## Na2LiCoH6 (space group P-3m1)
MACE-MPA-0 (machine-learned potential) results
volume of the conventional unit cell: 105.4 Å³
number of atoms in the cell: 10

## PbTaSe2 (space group P-6m2)
DFT (PBEsol) results
cell volume (Z = 1): 94.76 Å³

## K2Ba2OTe2 (space group I4/mmm)
r2SCAN meta-GGA results
unit-cell volume (14 atoms): 477.3 Å³
volume per atom: 34.09 Å³

## TiSnO4 (space group F-43m)
MACE-MPA-0 (machine-learned potential) results
cell volume V: 657.8 Å³
number of formula units Z: 4

## LaYSn2 (space group Pm)
MACE-MPA-0 (machine-learned potential) results
unit cell volume: 120.3 Å³
number of atoms in the cell: 4
volume per atom: 30.09 Å³

## SnSi3O8 (space group C2/m)
DFT-LDA results
volume of the conventional unit cell: 208.6 Å³
number of formula units Z: 2

## CuAg3C4N4S4 (space group P1)
PET-OMAD-S (machine-learned potential) results
unit cell volume: 272.1 Å³
number of atoms in the cell: 16

## defect chalcopyrite HgAl2Te4
r2SCAN+rVV10 results
unit-cell volume (Z = 2): 449.8 Å³
volume per atom: 32.13 Å³